DFT results

Zr6CoSe2 (P-62m) / r²SCAN / states at the Fermi level per eV per atom of its element (Zr 4d): 0.61 / states at the Fermi level per eV per atom of its element (Co 3d): 0.61 / states at the Fermi level per eV per atom of its element (Se 4p): 0.042